1. AsCd₂MgP (P3m1): PBE+D3(BJ) unit-cell volume (Z = 1) 105.2 Å³
2. Rb2Ag2SeS (Amm2): r2SCAN+rVV10 unit-cell volume 357.7 Å³, number of formula units Z 2
3. MgPt₂Si₂ (C2/m): DFT-r2SCAN unit-cell volume (Z = 2) 164.8 Å³
4. cubic perovskite BRh₃Sc: DFT (LDA) unit-cell volume 66.11 Å³, number of formula units Z 1, volume per atom 13.22 Å³
5. KBS3 (P21/c): DFT-r2SCAN unit-cell volume 451.6 Å³, number of atoms in the cell 20
6. GaInO₁₄Sc₂Si₄ (C2): SevenNet-l3i5 (machine-learned potential) unit-cell volume 513.6 Å³, number of atoms in the cell 44
7. Al₂Au₂Th (P4/nmm): TPSS unit-cell volume 201.3 Å³, number of atoms in the cell 10
8. Al₂InMn (P4/mmm): DFT-r2SCAN unit-cell volume 70.36 Å³, number of atoms in the cell 4
9. F₈H₁₆HgIn₅O₁₆PbTl (P1̄): HSE06+D3 unit-cell volume 510.7 Å³, number of formula units Z 1, volume per atom 10.64 Å³
10. magnesium metasilicate post-perovskite (Cmcm): rigid-ion Morse (force field) unit-cell volume (20 atoms) 173.9 Å³
11. K₄SSe (C2/m): DFT (LDA) unit-cell volume 328.4 Å³, number of formula units Z 2
12. cristobalite-type BPO4 (I-4): PET-MAD-S 1.6 (machine-learned potential) unit-cell volume (12 atoms) 126.8 Å³